DFT results

crystal  symmetry  system  functional  remark  calculated min. direct gap [eV]
Ag2CeN2  No. 164  (0001)-plane biaxial strain: +1.2%  hybrid DFT (HSE06)  doubtful  1.038
SnSi4O9  No. 5  -  evGW@r2SCAN  -  6.201
Li2TlGaS4  No. 82  -  hybrid DFT (HSE06)  -  2.822
BaSeBr  Immm  -4.5% uniaxial strain along [010], other dimensions held  GLLB-SC  -  2.989